Simulation summary

r2SCAN+SOC gives rhombohedral Pb2HgSn2S5 [R-3m, rhombohedral] a formation energy of -0.40 eV/atom.
r2SCAN+rVV10 shifted to the HSE06 gap predicts that rhombohedral C20H24 [R-3, rhombohedral] has a refractive index at 589 nm (E ⊥ c) of 1.75 and an index of refraction along c at a wavelength of 589 nm of 1.80.
r2SCAN+rVV10 gives Bi5Sb7 [Cm] a total DOS at the Fermi energy calculated with SOC of 0.03 per eV per atom.
r²SCAN predicts that orthorhombic CdBe2S2Se [Imm2, orthorhombic] (+0.8% [100] uniaxial strain) (remark: without LO-TO splitting) has a highest-frequency Γ mode without LO–TO splitting of 558 cm^-1.
r²SCAN gives tetragonal ordered Fe3Ga0.5Al0.5 [P4/mmm, tetragonal] (remark: metallic, and in good metals electrons carry most of the heat) a bulk modulus divided by modulus of rigidity of 3.29, a speed of longitudinal sound waves of 5.72 km/s, a v_t of 2.66 km/s, an average sound speed v_avg of 2.99 km/s, a Debye temperature θ_D of 389 K and a lower limit of lattice thermal conductivity of 1.2 W/(m K).
r2SCAN+U gives triclinic SrV2(P2O7)2 [P-1, triclinic] (300 K) a κ_L,a of 3.0 W/(m K), a κ_ph ∥ b of 3.0 W/(m K) and a lattice thermal conductivity along the c axis of 2.2 W/(m K).
r²SCAN gives PmF3 [I4/mmm] a NN F–F separation of 2.47 Å and a NN Pm–F separation of 2.47 Å.
r2SCAN+U predicts that Ba3FeRu2O9 [P63/mmc] (at 600 K) has a percentage ratio of third-order to harmonic forces under classical thermal sampling of 25, a percent of heat-carrying phonon scattering due to four-phonon processes of 10 and a coherence contribution to lattice thermal conductivity in percent of 24.
GGA-PBEsol gives hexagonal TaP [P-6m2, hexagonal] a cell volume per atom of 15.5 Å³ per atom.
r²SCAN gives MoSi2(001)/Si(110) interface with Sn substituted for Si (1.59 × 10¹⁴ atoms per square centimeter) (remark: an idealized interface; this method failed its lab check) a barrier height for electrons (Φ_B,n) of 0.47 eV and a φ_B,p of 0.31 eV.
r²SCAN predicts that orthorhombic Pr2Ni2Sn [Immm, orthorhombic] has a shear modulus of 25.6 GPa, a Young's modulus (Y) of 69.5 GPa, a Poisson's ratio σ of 0.36, a D_calc of 7.90 g cm⁻³, a bulk modulus (K) of 80.8 GPa and a universal elastic anisotropy (A_U) of 0.73.
r2SCAN+rVV10 gives rhombohedral germanium telluride (11-20) with a Ta2Ni(110) overlayer (remark: this method failed a lab check: work of separation) a work of interfacial separation of 3.07 J m-2.